First-principles data

Compound	Symmetry	Functional	Remark	Result
Al₈GaAg₄	Pm, no. 6	r2SCAN	-	Young's modulus 60.6 GPa; Poisson ratio 0.38; density 5.40 g/cm³; hydrostatic bulk modulus 79.6 GPa; bulk over shear modulus 3.75
amorphous Si₀.₅₇C₀.₃₇H₀.₀₆ (ρ = 2.329 g/cm³)	-	r2SCAN+rVV10	a learned potential made the glass	Young's modulus 160.471 GPa; mean bond length 2.022 Å; formation energy 0.250 eV/atom; pressure -7.096 GPa
amorphous Si₀.₇₄N₀.₂₆ (ρ = 2.535 g/cm³)	-	r2SCAN+rVV10	a learned potential made the glass	Young's modulus 152.382 GPa; mean coordination 3.713; mean bond length 2.105 Å; formation energy -0.277 eV/atom; pressure -0.696 GPa